First-principles data

Formula  Symmetry  Functional  Result  expt.
Cu₃Be₂B₃Te₈  Pc  DD-RSH-CAM with spin-orbit coupling  calculated bandgap energy 1.57 eV  -
Ga₂O₃(100) (C2/m) grown on CsPbBr₃(100) (Pm3̄m)  -  r2SCAN+rVV10  work of separation 0.46 J/m^2; minimum atom–atom distance between film and substrate 2.91 Å; interface dipole 0.34 eV  -
Ba₈Ga₂Sn  C2/m  DFT-r2SCAN  density of states at the Fermi level 0.43 per eV per atom  -
Ti₂Co₃Ir₃  Pmmm  r2SCAN+SOC  magnetocrystalline anisotropy energy per unit volume 4.25 MJ/m³; E_MAE 0.93 meV per magnetic atom  -
Mn2O3F  C2  r2SCAN+U  ⟨V_Bader⟩(Mn) 7.2 Å^3; ⟨V_Bader⟩(O) 11.6 Å^3; ⟨V_Bader⟩(F) 11.1 Å^3  -
Li₃YAs₂  P3̄m1  DFT-HSE06  CBM effective mass 0.31 m_0  -
AgCoO₂ (silver cobalt oxide)  P6₃/mmc  r2SCAN+U  highest longitudinal-optic (LO) polar mode frequency 711 cm^-1  -
monoclinic nickel tungstate  -  PBE+D3  formation enthalpy -1.68 eV per atom  formation enthalpy = -270.9 kcal/mol (298 K)